DFT results

formula	space group	method	result
Rb2Hg2SnI4	I4/mmm	r²SCAN+rVV10	convex hull distance ΔE_hull 40 meV/atom; cohesive energy per atom 2.29 eV per atom; density of states at the Fermi level 0.05 per eV per atom; bare electronic specific heat coefficient γ 1.08 mJ/(mol K²); ρ_calc 5.70 g/cm³; formation energy E_f calculated with spin–orbit coupling (SOC) -0.892 eV per atom
CaMgHgPb	F-43m	r²SCAN	cohesive energy per atom 2.22 eV per atom; density of states at the Fermi level 0.07 per eV per atom; bare electronic specific heat coefficient γ 0.64 mJ/(mol K²); ρ_calc 7.67 g/cm³; formation energy E_f calculated with spin–orbit coupling (SOC) -0.487 eV per atom